Simulation summary

When tetragonal La2YAl (P4mm) is calculated with r²SCAN, the mean Bader basin volume (La) is 34.1 Å³, the mean Bader basin volume (Y) is 23.4 Å³ and the mean Bader basin volume (Al) is 33.6 Å³.

We ran r²SCAN on tetragonal SrRhO3 (I4/mcm) and found that its mean Bader basin volume (Sr) is 15.3 Å³, its mean Bader basin volume (Rh) is 10.6 Å³ and its mean Bader basin volume (O) is 11.6 Å³.

When rhombohedral Cs2Tl3AgF12 (R-3m) is calculated with r²SCAN, the mean Bader basin volume (Cs) is 41.3 Å³, the mean Bader basin volume (Tl) is 15.3 Å³, the mean Bader basin volume (Ag) is 20.9 Å³ and the mean Bader basin volume (F) is 17.1 Å³.

When orthorhombic Bi2GeO5 (Cmc2_1) is calculated with r²SCAN, the mean Bader basin volume (Bi) is 18.5 Å³, the mean Bader basin volume (Ge) is 8.2 Å³ and the mean Bader basin volume (O) is 14.4 Å³.

We ran r²SCAN on tetragonal NiRhSn4 (I4/mcm) and found that its mean Bader basin volume (Ni) is 14.5 Å³, its mean Bader basin volume (Rh) is 18.6 Å³ and its mean Bader basin volume (Sn) is 21.1 Å³.

We ran r²SCAN on SrAgAsO4 (Imma) and found that its mean Bader basin volume (Ag) is 18.7 Å³, its mean Bader basin volume (Sr) is 16.6 Å³, its mean Bader basin volume (As) is 7.9 Å³ and its mean Bader basin volume (O) is 14.9 Å³.

We ran r²SCAN on monoclinic Sr3IrZn3 (C2/m) and found that its mean Bader basin volume (Sr) is 22.5 Å³, its mean Bader basin volume (Ir) is 32.2 Å³ and its mean Bader basin volume (Zn) is 29.8 Å³.

When Gd2(SO4)3 (R-3c) is calculated with r²SCAN, the mean Bader basin volume (Gd) is 15.1 Å³, the mean Bader basin volume (S) is 3.4 Å³ and the mean Bader basin volume (O) is 17.8 Å³.

We ran r2SCAN+rVV10 on monoclinic LiTl2USe4 (P2/m) and found that its mean Bader basin volume (Li) is 4.0 Å³, its mean Bader basin volume (Tl) is 29.8 Å³, its mean Bader basin volume (U) is 19.9 Å³ and its mean Bader basin volume (Se) is 33.2 Å³.

We ran r²SCAN on Ba7In10 (R-3m) and found that its mean Bader basin volume (Ba) is 33.7 Å³ and its mean Bader basin volume (In) is 36.7 Å³.

When hexagonal Hf6SiBi2 (P-62m) is calculated with r²SCAN, the mean Bader basin volume (Hf) is 18.1 Å³, the mean Bader basin volume (Si) is 22.6 Å³ and the mean Bader basin volume (Bi) is 31.7 Å³.

When monoclinic BaBe2H6 (C2/c) is calculated with r²SCAN, the mean Bader basin volume (Ba) is 26.2 Å³, the mean Bader basin volume (Be) is 2.1 Å³ and the mean Bader basin volume (H) is 10.7 Å³.

When orthorhombic ScNi2In (Pmma) is calculated with r²SCAN, the mean Bader basin volume (Sc) is 11.8 Å³, the mean Bader basin volume (Ni) is 13.9 Å³ and the mean Bader basin volume (In) is 24.9 Å³.

We ran r²SCAN on cubic Laves phase MgCu2 and found that its mean Bader basin volume (Mg) is 6.2 Å³ and its mean Bader basin volume (Cu) is 17.9 Å³.

When orthorhombic GdFeB4 (Pbam) is calculated with r²SCAN, the mean Bader basin volume (Gd) is 14.0 Å³, the mean Bader basin volume (Fe) is 9.9 Å³ and the mean Bader basin volume (B) is 8.7 Å³.

When cubic Cs2LiBiCl6 (Fm-3m) is calculated with r2SCAN+rVV10, the mean Bader basin volume (Cs) is 37.2 Å³, the mean Bader basin volume (Li) is 3.7 Å³, the mean Bader basin volume (Bi) is 19.4 Å³ and the mean Bader basin volume (Cl) is 31.9 Å³.